1. chalcopyrite AgInSe2 (I-42d): HSE06 hybrid DFT magnetic moment per formula unit 0.00 μB
2. RuIrSn6 (P4/n): GGA-PBEsol magnetic moment per formula unit 0.00 μB